When antisite oxygen on the nitrogen sublattice (O(N)) in La₃BO₃N₂ [Pnma, orthorhombic] (Wyckoff 4c, x = 0.23, y = 0.25, z = 0.53) is calculated with HSE, the transition level above valence band (+1/0) is 2.13 eV and the transition level below conduction band (+1/0) is 0.01 eV.
We ran r²SCAN on Ga₂InTe₃ [C2/m, monoclinic] and found that its formation energy is -0.44 eV per atom.
When a carbon dopant on an oxygen site next to a carbon dopant on an oxygen site (C(O)–C(O)) in sapphire (aluminum(III) oxide) is calculated with r²SCAN (remark: C_O–C_O(+6) may not be converged; a level of C_O–C_O may be missing), the binding energy (positive if they attract) (C_O(+3) + C_O(+3) → C_O–C_O(+6)) is -0.04 eV.
We ran r2SCAN+SOC on Nb₃HfC₂N₂ [Pmmm, orthorhombic] and found that its formation energy is -1.06 eV per atom.